Ca-terminated orthorhombic perovskite-structured CaZrO3(010) covered by Ru(0001) was studied in r2SCAN+rVV10, where its spacing equals 2.31 Å.

Au(111) on WO3(010) (monoclinic tungsten trioxide structure) was studied in r2SCAN+rVV10, where its spacing equals 2.13 Å.

Ni(111) on YF3(010) (β-YF3 structure) was studied in r2SCAN+rVV10, where its spacing equals 2.22 Å.

Within r2SCAN+rVV10, A-type sesquioxide-structured La2O3(0001) covered by Rh(001) is found to have a spacing of 1.69 Å.

Within r2SCAN+rVV10, fluorite-structured ThO2(111) covered by Sr(111) is found to have a spacing of 2.47 Å.

a TaN(100) contact to 1L PtS2 was studied in r2SCAN+rVV10 (remark: the sheet didn't stay whole), where its spacing equals 2.45 Å, its work function of the contact equals 3.11 eV and its change of vacuum level on adding the sheet equals 2.06 eV.

Within r2SCAN+rVV10, Sr-terminated orthorhombic perovskite-structured SrHfO3(101) covered by CuZn(110) is found to have a spacing of 2.57 Å.

Co(0001) on LiCl(001) (rock salt structure) was studied in r2SCAN+rVV10, where its spacing equals 2.71 Å.

La(001) on YF3(111) (β-YF3 structure) was studied in r2SCAN+rVV10, where its spacing equals 1.88 Å.

orthorhombic perovskite-structured NaTaO3(120) covered by Ag(111) was studied in r2SCAN+rVV10, where its spacing equals 2.13 Å.

Within r2SCAN+rVV10, a NbN(100) contact to 1L WSe2 is found to have a spacing of 2.96 Å, a work function of the contact of 3.12 eV and a change of vacuum level on adding the sheet of 0.722 eV.

Sr(111) on OsO2(110) (rutile structure) was studied in r2SCAN+rVV10, where its spacing equals 1.20 Å.

Within r2SCAN+rVV10, B-type pentoxide-structured Ta2O5(100) covered by Rh(111) is found to have a spacing of 2.00 Å.

Within r2SCAN+rVV10, fluorite-structured ThO2(110) covered by In(101) is found to have a spacing of 2.77 Å.

wurtzite-structured AlN(10−10) covered by TiN(001) was studied in r2SCAN+rVV10, where its spacing equals 2.16 Å.

Within r2SCAN+rVV10, Pb-terminated tetragonal perovskite-structured PbTiO3(100) covered by Ag(111) is found to have a spacing of 2.83 Å.

CuPd(110) on LiTaO3(10−10) (lithium niobate structure) was studied in r2SCAN+rVV10, where its spacing equals 1.97 Å.

X1 oxyorthosilicate-structured La2SiO5(100) covered by Re(0001) was studied in r2SCAN+rVV10, where its spacing equals 2.24 Å.

ZrO2(110) (polar orthorhombic hafnia type) covered by V(110) was studied in r2SCAN+rVV10, where its spacing equals 1.21 Å.

TiO2(110) (brookite type) covered by Sb(0001) was studied in r2SCAN+rVV10, where its spacing equals 2.50 Å.

Si3N4(0001) (β-silicon nitride type) covered by Al(111) was studied in r2SCAN+rVV10, where its spacing equals 1.76 Å.

Within r2SCAN+rVV10, thortveitite-structured Sc2Si2O7(111) covered by Rh(001) is found to have a spacing of 1.69 Å.

Within r2SCAN+rVV10, matlockite-structured BiOCl(001) covered by Pt(111) is found to have a spacing of 2.94 Å.

scheelite-structured PbWO4(001) covered by Bi(0001) was studied in r2SCAN+rVV10, where its spacing equals 2.65 Å.

HfO2(101) (tetragonal zirconia type) covered by Pt3Sn(111) was studied in r2SCAN+rVV10, where its spacing equals 2.16 Å.

Within r2SCAN+rVV10, In2O3(110) (bixbyite type) covered by Pt(001) is found to have a spacing of 2.04 Å.

rock salt-structured TiN(001) covered by Al(111) was studied in r2SCAN+rVV10, where its spacing equals 2.43 Å.

Within r2SCAN+rVV10, lithium niobate-structured LiNbO3(11−20) covered by Tl(0001) is found to have a spacing of 2.50 Å.

Within r2SCAN+rVV10, trigonal boria-structured B2O3(01−11) covered by Tl(0001) is found to have a spacing of 2.89 Å.